Computed values

When O₂PbSeTi in P4/mmm is calculated with PBE, the unit cell volume is 84.27 Å³ and the number of atoms in the cell is 5.
We ran r2SCAN on Cu2S in I4132 and found that its unit cell volume (Z = 16) is 673.0 Å³.
We ran r2SCAN on NaInSe2 in P-3m1 and found that its unit cell volume (Z = 1) is 96.83 Å³ and its volume per atom is 24.21 Å³.
When Cd8S4Te3Se in P3m1 is calculated with PET-OMat-S (machine-learned potential), the unit cell volume (16 atoms) is 484.1 Å³ and the volume per atom is 30.26 Å³.
We ran PBEsol on HfZr₂AlC (hafnium zirconium aluminum carbide) in Cmc2₁ and found that its unit cell volume is 349.0 Å³, its number of atoms in the cell is 20 and its volume per atom is 17.45 Å³.
We ran MACE-MPA-0 (machine-learned potential) on SrBaZr₂O₆ (strontium barium zirconium oxide) in P4/mmm and found that its unit cell volume is 151.0 Å³ and its number of formula units Z is 1.
When the Ti-Ru-Cu compound Ti₄Ru₃Cu in Pmmm is calculated with PET-OMat-S (machine-learned potential), the unit cell volume (Z = 1) is 116.8 Å³ and the volume per atom is 14.60 Å³.
We ran PBEsol on CdPb₂SeTe₂ in C2/m and found that its unit cell volume (24 atoms) is 712.2 Å³.
We ran RPBE on Ba2CoWO6 in Fm-3m and found that its unit cell volume (Z = 4) is 561.2 Å³.
We ran PBEsol on TaVSe₅ (tantalum vanadium selenide) in C2/m and found that its unit cell volume (28 atoms) is 1004 Å³.
We ran vdW-DF on PbO (lead(II) oxide) in P6₃mc and found that its unit cell volume is 195.3 Å³, its number of atoms in the cell is 8 and its volume per atom is 24.42 Å³.
When LaLuO₃ (lanthanum lutetium oxide) in P3m1 is calculated with PBE, the unit cell volume (Z = 3) is 223.0 Å³.
When Sr3Sb2Te2S4 in R-3m is calculated with r²SCAN+rVV10, the unit cell volume (hexagonal axes, 33 atoms) is 945.1 Å³.
We ran r²SCAN+rVV10 on CuUCl₆ (copper uranium chloride) in C2/m and found that its unit cell volume (16 atoms) is 397.9 Å³.
We ran MACE-MPA-0 (machine-learned potential) on PuFe₂Si₂ (plutonium iron silicide) in I4/mmm (remark: not the ground state) and found that its unit cell volume is 152.8 Å³, its number of formula units Z is 2 and its volume per atom is 15.28 Å³.
When BaSr4 in R-3m is calculated with OFR2, the unit cell volume (hexagonal axes) is 825.4 Å³ and the number of atoms in the cell is 15.
We ran PBEsol on the Fe-Co-Pt compound Fe₄Co₅Pt in Cmmm and found that its unit cell volume (Z = 2) is 229.6 Å³ and its volume per atom is 11.48 Å³.
We ran HSE06 on Be₄S₃Se in P6₃mc and found that its unit cell volume is 239.5 Å³ and its number of formula units Z is 2.
We ran PET-MAD-S 1.6 (machine-learned potential) on LiBaIrH₆ (lithium barium iridium hydride) in F4̄3m and found that its unit cell volume (36 atoms) is 457.3 Å³.
When Ru₂BeO (ruthenium beryllium oxide) in P3m1 is calculated with r2SCAN, the unit cell volume is 167.2 Å³ and the number of atoms in the cell is 16.
We ran r2SCAN on FeCo2GaN in P4/mmm and found that its unit cell volume (5 atoms) is 52.45 Å³.
When the Nb-Ta compound NbTa in Cmmm is calculated with CHGNet 0.3.0 (machine-learned potential), the unit cell volume (4 atoms) is 73.72 Å³.
When AsO₅RaTa in Pnma is calculated with r2SCAN, the unit cell volume (32 atoms) is 533.1 Å³ and the volume per atom is 16.66 Å³.
We ran r2SCAN on Mg4NiCu in P4/mcc and found that its unit cell volume is 208.0 Å³ and its number of atoms in the cell is 12.